Compound, Symmetry, Case, Theory, Remark, Result
KNa2BN2, "I4/mmm, no. 139", "(110) slab, terminated by half a plane of Na over KBN2, from the bulk band edges", r2SCAN, -, surface ionization energy 1.9 eV
LaIrIn2Te, "P4/mmm, no. 123", -, r2SCAN+rVV10, -, volume 29 Å³/atom
Cu(111) coating on B-type pentoxide-structured Nb2O5(111), -, -, r2SCAN+rVV10 with HSE06 band edges, -, electron barrier 0.488 eV
SrLuCuTe3, "Cmcm, no. 63", -, HSE06, -, calculated band gap 1.2 eV
Y2HfRh3, "P-3m1, no. 164", -, r2SCAN, -, unscreened plasma energy of free electrons 4.83 eV; least unscreened plasma energy over polarisations 4.71 eV; lowest plasmon 11.66 eV; plasmonic quality −ε1/ε2 at 633 nm 0.17; sunlight absorbed by an opaque piece 43 %; daylight through a 10 nm film 41 %
C9H12N4O3, "P-1, no. 2", -, HSE06, -, calculated least direct gap 5.22 eV; calculated band gap with spin-orbit coupling 5.19 eV
CaCuZn2, "Cmcm, no. 63", -, r2SCAN, -, unscreened plasma energy of free electrons 5.55 eV; least unscreened plasma energy over polarisations 3.76 eV; lowest plasmon 11.14 eV; plasmonic quality −ε1/ε2 at 633 nm 1.0; sunlight absorbed by an opaque piece 30 %; daylight through a 10 nm film 38 %
Pd12Ga3Sb, "P4/mmm, no. 123", -, r2SCAN, -, interband ε2 (0.5 eV) 37; interband ε2 (0.75 eV) 35; interband ε2 (1 eV) 32; interband ε2 (1.25 eV) 44; interband ε2 (1.5 eV) 45; interband ε2 (2 eV) 29
Ti6ZnSn, "Pm-3, no. 200", -, r2SCAN+DMFT at 600 K with a fixed double counting, -, "magnetic ions' share of the states at the poorer edge of the gap by DMFT, taken as 0 if there is no gap or a wide band sets it 0.00 %"
HfPdNiAl, "P63mc, no. 186", -, PBEsol, -, phonon-limited resistivity at 300 K 21 μΩ cm
SrPdTeO6, "P312, no. 149", -, r2SCAN, -, largest longitudinal e 0.30 C/m²; largest longitudinal d 2.9 pC/N; largest shear d 6.1 pC/N; size of hydrostatic d 0.0 pC/N; largest longitudinal g 29.8 mV m/N; largest thickness coupling k2 0.4 %
Sr3Pd4Si2, "C2/m, no. 12", -, r2SCAN, -, states at the Fermi level 0.49 per eV per atom
V3AsTe3, "P63/m, no. 176", at 600 K, r2SCAN, -, frequency below which heat is carried in 100 nm grains (50%) 47 cm-1; frequency below which heat is carried in 100 nm grains (90%) 114 cm-1
TlPaTiO5, C2/c, -, r2SCAN, -, electron mass (at 3° from [101]) 20 m_e; electron mass (at 2° from [10−1]) 32 m_e
TbNi4Cd, "F-43m, no. 216", -, r2SCAN, 4f moments left out, log moment slope with log volume 4.40; hydrostatic bulk modulus 145 GPa
K2Li3I5, "C2/m, no. 12", -, r2SCAN, -, hole mass (harmonic mean over directions) 0.984 m_e
Ni4IrPd3, "P4/mmm, no. 123", -, r2SCAN, -, density 12.04 g/cm³; energy above competing phases 72 meV/atom; cohesive energy 4.70 eV/atom; states at Fermi level 1.09 per eV per atom
"fcc Au(100) deposited on perovskite SrBiO3(010), lattice match 2", -, -, r2SCAN+rVV10, this method failed a lab check: work of separation, work of separation 1.30 J/m²
Nd16C2O23, P1, -, r2SCAN, -, formation energy -3.3 eV/atom
HfMo2S8, "C2/m, no. 12", -, rSCAN, -, density of states within about 0.4 eV of the Fermi level 0.184 states/eV per atom
amorphous Ta16.4Ti9.8Pb6.6O67.2, -, -, r2SCAN+rVV10, a learned potential made the glass; this method failed its lab check; its conductivities tend to be low, Allen-Feldman thermal conductivity (100 K) 0.337 W/(m K); Allen-Feldman thermal conductivity (150 K) 0.465 W/(m K); Allen-Feldman thermal conductivity (200 K) 0.560 W/(m K); Allen-Feldman thermal conductivity (250 K) 0.629 W/(m K); Allen-Feldman thermal conductivity (400 K) 0.744 W/(m K); Allen-Feldman thermal conductivity (500 K) 0.781 W/(m K)
BeHg2Zn2Se5, "R3m, no. 160", -, PET-OMat-S (machine-learned potential), -, lowest optical phonon at the zone centre (negative if imaginary) 16.91 cm⁻¹
Li3Tl3PtO8, "R-3m, no. 166", -, r2SCAN+SOC, -, valence split off energy 0.25 eV; valence spin splitting 0.00 meV; valence spin splitting coefficient α 0.00 eV Å; conduction spin splitting 0.00 meV; conduction spin splitting coefficient α 0.00 eV Å
B1 silver chloride, -, -, r2SCAN, -, mean on site force constant (Ag) 33 N/m; mean on site force constant (Cl) 41 N/m
SrMgZnCuSi2, "C2/m, no. 12", -, HSE06, -, formation energy -0.3 eV/atom
TbWB4, "Pbam, no. 55", -, r2SCAN, -, bulk modulus 230 GPa
Ta2Cr2C3, "R-3m, no. 166", "(10-17) slab, no spin", PBEsol, -, work function 4.0 eV
Pb3Zr2TiO9, "P3m1, no. 156", -, HSE06, -, lattice constant a 5.773 Å; lattice constant c 7.194 Å; density 7.965 g/cm³; mean distance to the nearest neighbour 2.063 Å
Mn3Ni12Ge, P4/mmm, -, r2SCAN, -, states at the Fermi level 0.53 per eV per atom
Fe2RhBr8, "Cm, no. 8", -, HSE06, -, calculated least direct gap 1.56 eV
Nb2C (diniobium carbide), "P-3m1, no. 164", "(01-11) slab, terminated by Nb over C", r2SCAN, -, outer atoms move out from slab middle (Nb) -0.14 Å
NaCrTiO4, "Imma, no. 74", -, r2SCAN+U, -, energy above hull 47 meV/atom; density 3.91 g/cm³